Calculated properties

When trinickel tetrasulfide (Ni3S4) (C2/m) is calculated with r²SCAN, the energy above hull (E$_{hull}$) is 82 meV atom⁻¹, the atomization energy per atom is 4.08 eV per atom, the density of states at the Fermi energy is 0.49 per eV per atom, the band value of the electronic specific heat coefficient is 8.05 mJ/(mol K²) and the theoretical density is 4.90 g/cc. Experiment gives Ni3S4 (Fd-3m) a density of 4.7 g/cm³.

We ran r²SCAN on Ag2Zn3Ga8 (Cmmm) and found that its energy above hull (E$_{hull}$) is 108 meV atom⁻¹, its atomization energy per atom is 2.44 eV per atom, its density of states at the Fermi energy is 0.34 per eV per atom, its band value of the electronic specific heat coefficient is 10.5 mJ/(mol K²) and its theoretical density is 6.86 g/cc.